Simulation summary

Compound & Symmetry & System & Functional & Electronic band gap from the Hammer–Hansen–Nørskov (RPBE) functional [eV] & experimental value \\
\hline
Cr$_5$B$_3$ & I4/mcm, #140 & compare: mixture & RPBE & 0.00 & band gap 0 eV (metallic, no gap) \\